{"compound": "Ac4NiMn3O12", "space_group": "R-3", "method": "r2SCAN+U", "volume of the conventional unit cell (hexagonal axes, 60 atoms) [Å³]": 742.8}
{"compound": "Sn4S3Se5", "space_group": "Pm", "method": "PBE+D3(BJ)", "unit cell volume [Å³]": 292.5, "number of atoms in the cell": 12}
{"compound": "Li2TlBiO4", "space_group": "I-42m", "method": "PBEsol", "unit cell volume [Å³]": 207.4, "number of formula units Z": 2}
{"compound": "Ti3VZn2", "space_group": "P4/mmm", "method": "r2SCAN", "cell volume [Å³]": 93.54, "number of atoms in the cell": 6, "volume per atom [Å³]": 15.59}
{"compound": "CdAgPO4", "space_group": "Cmcm", "method": "PBE", "unit cell volume [Å³]": 363.9, "number of atoms in the cell": 28}
{"compound": "Y8C3N", "space_group": "R-3m", "method": "r2SCAN", "unit-cell volume (hexagonal axes) [Å³]": 810.9, "number of atoms in the cell": 36, "volume per atom [Å³]": 22.52}
{"compound": "InAlO3", "space_group": "R3m", "method": "MACE-MPA-0 (machine-learned potential)", "conventional cell volume (hexagonal axes) [Å³]": 164.9, "number of atoms in the cell": 15}
{"compound": "HfPtS2Se2", "space_group": "P3m1", "method": "r2SCAN+D3(BJ)", "unit cell volume (Z = 1) [Å³]": 131.9}